{"compound": "Pd₄NiCuSn₂", "space_group": "Pmmm", "method": "HSE", "unit cell volume [Å³]": 121.0, "number of atoms in the cell": 8}
{"compound": "AuGa₂", "space_group": "Fm-3m", "method": "r²SCAN", "conventional cell volume [Å³]": 226.9, "number of formula units Z": 4}
{"compound": "Ca₂PdSe", "space_group": "R-3m", "method": "MACE-MPA-0 (machine-learned potential)", "cell volume (hexagonal axes, Z = 3) [Å³]": 317.9}
{"compound": "Hf3TiN4", "space_group": "Pm-3m", "method": "GGA-PBEsol", "volume of the unit cell [Å³]": 88.13, "number of formula units Z": 1}
{"compound": "SrHf₁₂S₈", "space_group": "P2/m", "method": "r²SCAN", "unit-cell volume (21 atoms) [Å³]": 438.5}
{"compound": "AgCuAl", "space_group": "I4mm", "method": "r²SCAN", "conventional cell volume (6 atoms) [Å³]": 85.87}
{"compound": "Cr2O5", "space_group": "Pmmn", "method": "r²SCAN+U", "unit-cell volume [Å³]": 185.2, "number of formula units Z": 2}
{"compound": "YSc₅Se₃S₃", "space_group": "Cm", "method": "r²SCAN+rVV10", "cell volume [Å³]": 467.4, "number of atoms in the cell": 24, "volume per atom [Å³]": 19.48}